DFT results

Within r²SCAN+rVV10 shifted to the HSE06 gap, C15H12S8 (P21/c) is found to have a calculated optical absorption onset relative to Eg of 0.12 eV, a lowest photon energy with direct absorption coefficient α_dir ≥ 10 μm⁻¹ of 3.51 eV, a linear absorption coefficient (direct transitions, 589 nm) of 0.00 per μm and an ideal solar conversion efficiency of a 0.5 micron thick PV cell without phonon-assisted absorption of 6.9 %.
Within r²SCAN, Ge₂ON₂ (Cc) is found to have a calculated E_gap of 2.33 eV.